Computed values

formula	symmetry	method	result
Eu(SH)I	P6$_3$mc	r2SCAN+rVV10	density-of-states mass of conduction electrons 0.93 m_e; N$_c$ at 300 K 2.3e+19 cm^-3; energy separation to the next conduction band of the same spin 0.66 eV; spin splitting between the conduction band edges 0.32 eV; valence-band hole effective mass 37 m_e; valence band DOS mass 27 m_e
ZnNiAl$_4$O$_8$	R3m	r2SCAN+U	density-of-states mass of conduction electrons 18 m_e; N$_c$ at 300 K 1.9e+21 cm^-3; energy separation to the next conduction band of the same spin 0.04 eV; valence-band hole effective mass 2.2 m_e; valence band DOS mass 3.4 m_e; VB effective density of states at 300 K 1.6e+20 cm^-3
Tl$_2$MoO$_4$	C2	DFT-r2SCAN	density-of-states mass of conduction electrons 6.6 m_e; N$_c$ at 300 K 4.3e+20 cm^-3; energy difference between the first and second conduction bands 0.18 eV; valence-band hole effective mass 1.4 m_e; valence band DOS mass 1.4 m_e; VB effective density of states at 300 K 4.2e+19 cm^-3
Li$_2$ScNpF$_8$	C2	DFT-r2SCAN	density-of-states mass of conduction electrons 6.4 m_e; N$_c$ at 300 K 4e+20 cm^-3; energy separation to the next conduction band of the same spin 0.27 eV; spin splitting between the conduction band edges 0.08 eV; valence band DOS mass 41 m_e; VB effective density of states at 300 K 6.6e+21 cm^-3
Mn6O11F	Cm	r2SCAN+U	density-of-states mass of conduction electrons 0.92 m_e; N$_c$ at 300 K 2.2e+19 cm^-3; energy separation to the next conduction band of the same spin 0.41 eV; spin splitting between the conduction band edges 0.14 eV; valence-band hole effective mass 1.3 m_e; valence band DOS mass 1.5 m_e
AgScGeS$_3$	Cmcm	DFT-r2SCAN	density-of-states mass of conduction electrons 0.79 m_e; N$_c$ at 300 K 1.8e+19 cm^-3; energy difference between the first and second conduction bands 1.03 eV; valence-band hole effective mass 0.58 m_e; valence band DOS mass 0.78 m_e; VB effective density of states at 300 K 1.7e+19 cm^-3
YHBrCl	R3m	r2SCAN+rVV10	density-of-states mass of conduction electrons 5.8 m_e; N$_c$ at 300 K 3.5e+20 cm^-3; energy difference between the first and second conduction bands 0.00 eV; valence-band hole effective mass 1.6 m_e; valence band DOS mass 2.5 m_e; VB effective density of states at 300 K 9.9e+19 cm^-3
Na4Sn3S8	C2/c	DFT-r2SCAN	density-of-states mass of conduction electrons 0.37 m_e; N$_c$ at 300 K 5.7e+18 cm^-3; energy difference between the first and second conduction bands 0.24 eV; valence-band hole effective mass 6.2 m_e; valence band DOS mass 8.2 m_e; VB effective density of states at 300 K 5.9e+20 cm^-3